Calculated properties

Ca2(O2)F5 in Cmmm was studied in r2SCAN meta-GGA, where its energy above hull equals 118 meV/atom, its cohesive energy equals 4.31 eV/atom and its density equals 2.47 g/cm³.